Task: estimate the DFT-r2SCAN result for monoclinic Cs2ThAu2Se4 (No. 12).
Answer: heat of formation -1.25 eV per atom

Q: What does r²SCAN+rVV10 give for monoclinic KZnTiSe3 (No. 11)?
A: The heat of formation is -1.22 eV per atom.

Task: estimate the DFT-r2SCAN result for α-BaTi(PO4)2.
Answer: heat of formation -2.98 eV per atom

Task: estimate the MACE-MPA-0 (machine-learned potential) result for tetragonal HfTiAg (No. 107).
Answer: heat of formation -0.07 eV per atom

Task: estimate the DFT-r2SCAN result for bcc Ta.
Answer: heat of formation 0.00 eV per atom

Task: estimate the DFT-r2SCAN result for rhombohedral Sr2Ni17 (No. 166).
Answer: heat of formation 0.03 eV per atom

Task: estimate the DFT-PBEsol result for tetragonal InGaSb2 (No. 129).
Answer: heat of formation 0.01 eV per atom

Q: What does DFT-r2SCAN give for tetragonal BaFeCoAs2 (No. 119)?
A: The heat of formation is -0.64 eV per atom.

Q: What does DFT-r2SCAN give for tetragonal Ca2MnIr3Ga4 (No. 115)?
A: The heat of formation is -0.59 eV per atom.

Task: estimate the DFT-HSE06 result for yellow-phase CsSnI3 (Pnma).
Answer: heat of formation -1.03 eV per atom

Task: estimate the DFT-r2SCAN result for orthorhombic Mg5Au2Bi2 (No. 64).
Answer: heat of formation -0.38 eV per atom

Q: What does MACE-MPA-0 (machine-learned potential) give for trigonal MgCd5S4Te2 (No. 156)?
A: The heat of formation is -0.64 eV per atom.